Simulation summary

| crystal | space group | functional | result |
|---|---|---|---|
| β-tin Si | - | LDA | volume of the unit cell (4 atoms) 59.55 Å³; volume per atom 14.89 Å³ |
| Ru<sub>2</sub>GeSi | P2<sub>1</sub>, monoclinic | r²SCAN | unit cell volume 109.4 Å³; number of formula units Z 2 |
| full-Heusler ScPd<sub>2</sub>Pb | - | MACE-MPA-0 (machine-learned potential) | unit-cell volume 298.7 Å³; number of atoms in the cell 16; volume per atom 18.67 Å³ |
| MoPt<sub>2</sub>Si<sub>3</sub> | Pmc2<sub>1</sub>, orthorhombic | r²SCAN | unit cell volume 176.5 Å³; number of atoms in the cell 12 |